{"formula": "Ti₆Ga₂O", "sg": "Fm3̄m", "xc": "PBEsol", "bulk modulus [GPa]": 148}
{"formula": "PuGa₂", "sg": "P6/mmm", "xc": "mTASK", "net magnetic moment [μB per atom]": 2.03}
{"formula": "Ca4LaAg5", "sg": "P4/mmm", "xc": "r2SCAN", "states at the Fermi level [per eV per atom]": 0.80}
{"formula": "Ta₄Pd", "sg": "Fmmm", "xc": "r2SCAN", "elastic constant (C11) [GPa]": 244, "elastic constant (C12) [GPa]": 182, "elastic constant (C13) [GPa]": 182, "elastic constant (C22) [GPa]": 267, "elastic constant (C23) [GPa]": 151, "elastic constant (C33) [GPa]": 315}
{"formula": "ScNi₂Pt", "sg": "P4/mmm", "xc": "r2SCAN", "states at the Fermi level per eV per atom of its element (Sc 3d)": 0.16, "states at the Fermi level per eV per atom of its element (Ni 3d)": 0.82, "states at the Fermi level per eV per atom of its element (Pt 5d)": 0.27}
{"formula": "BaSnS3", "sg": "Cmcm", "xc": "HSE12+SOC", "mean electron effective mass [electron masses]": 0.21}
{"formula": "AgCuIn₂Te₄", "sg": "I4̄", "xc": "r2SCAN+rVV10", "remark": "without LO-TO splitting", "highest zone-center phonon frequency [cm⁻¹]": 175}
{"formula": "MoP(0001) (P6̄m2) grown on PdS₂(001) (Pbca)", "xc": "r2SCAN+rVV10", "remark": "this method failed a lab check: work of separation", "work of separation [J/m²]": 3.93}